Calculated properties

At the DFT (r2SCAN) level, HfNb2N in P4/nmm (ε_biax = +2% in the (001) plane) shows an energy relative to the unstrained structure of 10.65 meV atom⁻¹ and a mean in-plane normal stress in the tension-positive convention of 5.338 GPa.
According to DFT (r2SCAN), Ti3MoAl2 in P-3m1 (-1.5% uniaxial strain along [0001]) has an energy relative to the unstrained structure of 3.233 meV atom⁻¹ and a uniaxial stress (tension positive) of -3.964 GPa.
According to PET-MAD-S 1.6 (machine-learned potential), CdZnSi2As4 in I-4 (ε_biax = -1% in the (100) plane) has an energy relative to the unstrained structure of 1.497 meV atom⁻¹ and a mean in-plane normal stress in the tension-positive convention of -1.062 GPa.
At the hybrid DFT (HSE06) level, Ag3Cd2BiO6 in C2/m (ε_biax = -2% in the (010) plane) shows an energy relative to the unstrained structure of 8.758 meV atom⁻¹ and a mean in-plane normal stress in the tension-positive convention of -4.505 GPa.